Simulation summary

SevenNet-l3i5+D3(BJ) (machine-learned potential) predicts that cinnabar (HgS) in P3221 has a cell volume (6 atoms) of 144.8 Å³.

DFT (r2SCAN) predicts that KB2BiO6 in R-3 has a unit-cell volume (hexagonal axes) of 403.7 Å³ and a number of atoms in the cell of 30.

DFT (r2SCAN) gives In2AsTe in P4/mmm a unit cell volume of 105.8 Å³ and a number of atoms in the cell of 4.

DFT (r2SCAN) gives Hf3Rh3Ge2As in P-62m a cell volume (9 atoms) of 146.8 Å³.

hybrid DFT (HSE06) predicts that MgSO4 in I-4 has a conventional cell volume (12 atoms) of 210.8 Å³ and a volume per atom of 17.57 Å³.

PET-OMat-S (machine-learned potential) predicts that Cd3S2Te in I-4m2 has a unit cell volume (12 atoms) of 351.7 Å³.

DFT (r2SCAN) gives CuHgTe2 in I-42d a conventional cell volume (Z = 4) of 472.6 Å³.

hybrid DFT (HSE06) gives KBaHgAs in F-43m a cell volume (Z = 4) of 520.8 Å³ and a volume per atom of 32.55 Å³.

HSEsol gives Cu8Be15Ga8AlTe32 in P-4 a cell volume V of 1576 Å³ and a number of formula units Z of 1.

DFT (PBEsol) gives Zr2SiPb in Pmn21 a volume of the conventional unit cell (8 atoms) of 165.0 Å³ and a volume per atom of 20.62 Å³.

DFT (r2SCAN) gives Sc2Ti3N4 in P-3m1 a unit cell volume (9 atoms) of 101.5 Å³.

DFT (r2SCAN) predicts that MgNiGa in Imma has a unit cell volume of 172.8 Å³ and a number of formula units Z of 4.

r2SCAN+rVV10 gives Hf2N2Se in Immm a volume of the unit cell (Z = 2) of 173.3 Å³.

SevenNet-l3i5 (machine-learned potential) gives MoNi3 in Pm-3m a conventional cell volume of 47.59 Å³ and a number of formula units Z of 1.

MACE-MPA-0 (machine-learned potential) predicts that Zr3Ni4Zn2 in C2/m has a conventional cell volume (18 atoms) of 279.5 Å³.

DFT (PBEsol) gives Mg2AuAg in P4/mmm a unit cell volume of 69.71 Å³ and a number of formula units Z of 1.

DFT (r2SCAN) predicts that Zr2Co2Zn in P4/mbm has a volume of the unit cell (Z = 2) of 162.0 Å³ and a volume per atom of 16.20 Å³.

DFT (r2SCAN) predicts that PbCu2O2 in C2/c has a conventional cell volume of 300.6 Å³, a number of atoms in the cell of 20 and a volume per atom of 15.03 Å³.

DFT (r2SCAN) gives BaSrF4 in I41/amd a unit cell volume of 430.8 Å³, a number of atoms in the cell of 24 and a volume per atom of 17.95 Å³.

MACE-MPA-0 (machine-learned potential) gives SrPbRu2O6 in I-42m a cell volume V (20 atoms) of 254.1 Å³.

DFT (r2SCAN) gives La2Co3I in P-3m1 a volume of the conventional unit cell (Z = 1) of 143.7 Å³.

DFT (r2SCAN) predicts that B1 CdTe has a unit cell volume of 225.4 Å³ and a number of atoms in the cell of 8.

PET-OMAD-S (machine-learned potential) predicts that CdTiSb2 in R3m has a unit cell volume (hexagonal axes, 12 atoms) of 312.5 Å³.

mBEEF predicts that La4Sc2O in I4/mmm has a conventional cell volume of 429.7 Å³, a number of atoms in the cell of 14 and a volume per atom of 30.69 Å³.

hybrid DFT (HSE06) predicts that NaSbSe3 in C2/m has a conventional cell volume (Z = 4) of 617.3 Å³.

PET-OMat-S+D3(BJ) (machine-learned potential) gives PbSi4C7 in P-6 a volume of the unit cell of 156.1 Å³ and a number of atoms in the cell of 12.

PET-OMat-S (machine-learned potential) gives NbZr2C in Cmcm a volume of the conventional unit cell (Z = 4) of 267.9 Å³.

DFT (PBEsol) gives LaY3Hf4O14 in R-3m a volume of the unit cell (hexagonal axes, 66 atoms) of 859.6 Å³.

r2SCAN+rVV10 predicts that C14H10BrNS in P-1 has a unit cell volume (Z = 2) of 579.4 Å³.

DFT (PBE) predicts that NiSnF6 in R-3 has a unit cell volume (hexagonal axes, 24 atoms) of 337.2 Å³.

HSE06+D3(BJ) gives BiSbSeTe2 in C2/m a unit cell volume of 593.1 Å³, a number of formula units Z of 4 and a volume per atom of 29.66 Å³.

DFT-LDA gives LiZnN in F-43m a cell volume (12 atoms) of 110.3 Å³ and a volume per atom of 9.191 Å³.